{"formula": "OCl2", "sg": "I41/amd", "case": "at 0.5 GPa", "xc": "GLLB-SC", "CBM effective mass [m0]": 1.32}
{"formula": "triclinic K2BiHCl6", "sg": "P1, no. 1", "xc": "r2SCAN+rVV10", "CBM effective mass [m0]": 3.40}
{"formula": "Rb2Cr4O13", "sg": "P21/c", "xc": "r2SCAN meta-GGA", "CBM effective mass [m0]": 21.00}
{"formula": "BeCuGaSe3", "sg": "Cm", "xc": "r2SCAN meta-GGA", "CBM effective mass [m0]": 0.16}